According to PBEsol, RuPtP (space group F-43m) ((110) biaxial strain, ε = +1%) has a volume per atom of 14.3 Å³/atom.